SnGe2O6 [C2/c]
functional: DFT-r2SCAN
shear modulus: 50.4 GPa
Young's modulus (Y): 124 GPa
Poisson's ratio (μ): 0.23
ρ_calc: 5.00 g/cm^3
bulk modulus B: 77.0 GPa
A^U: 0.30

(121) YScS3 surface [Pnma], outermost layer S, subsurface 2 S
functional: DFT-r2SCAN
S surface-atom displacement along the outward normal, referenced to the slab center: -0.11 Å

KAgMgSeS [P-1]
functional: DFT-r2SCAN
remark: without LO-TO splitting
highest Γ-point phonon frequency: 376 cm^-1

chromium orthoborate [Pnma]
functional: r²SCAN+U
B0: 203 GPa

elpasolite Rb2NaYF6 [Fm-3m], (110) surface, ending in half a plane of F over Rb2NaYF2, from the bulk band edges
functional: DFT-r2SCAN
valence band maximum below the vacuum level: 8.8 eV

(010) Y3Co surface [Pnma]
functional: RPBE
remark: on (010), next to Y
dissociation barrier of adsorbed H2O (RPBE): 0.19 eV
RPBE transition-state energy for H2O dissociation: -0.49 eV

LiBaZr2F11 [I4/m]
functional: r²SCAN shifted to the HSE06 gap
optical absorption edge at 1 μm⁻¹ (direct transitions only): 8.33 eV
calculated absorption onset energy minus bandgap: 0.03 eV
optical absorption edge at 10 μm⁻¹ (direct transitions only): 8.62 eV
589 nm absorption coefficient due to k-conserving transitions: 0.00 per μm
η_max of an ideal 0.5 μm thick solar cell (direct transitions only): 0.0 %

IrAsS [Pca21]
functional: DFT-r2SCAN
Froehlich coupling parameter of the electron polaron: 0.216
Eb (electron polaron): 7.2 meV
electron effective mass including polaronic renormalisation: 0.66 m0
mean LO phonon frequency ωLO: 33 meV

Hf2InB [P63/mmc]
functional: DFT-r2SCAN
Vzz at the Hf nucleus: 10.8 ×10²¹ V/m²
asymmetry parameter η of the Hf EFG tensor: 0.00
Hf quadrupolar coupling constant CQ (absolute value): 884 MHz
highest Hf NQR frequency: 189 MHz
Vzz at the In nucleus: -28.3 ×10²¹ V/m²
asymmetry parameter η of the In EFG tensor: 0.00

Ta6NiAl2 [P-62m]
functional: DFT-r2SCAN
ε2^inter(3 eV): 18
ε2^inter(5 eV): 13

InAsSe3 [Cmc21], hole-type charge carriers
functional: HSE06 with spin–orbit coupling
S (900 K, doping 1e+18 cm⁻³): 684 μV/K
S (900 K, doping 1e+19 cm⁻³): 500 μV/K
S (900 K, doping 1e+20 cm⁻³): 307 μV/K
S (900 K, doping 1e+21 cm⁻³): 127 μV/K

MgZr(BO3)2 [R-3]
functional: DFT-HSE06
remark: with a line 98% as strong at 1258 cm⁻¹
wavenumber of the most intense Raman band calculated with HSE06: 482 cm^-1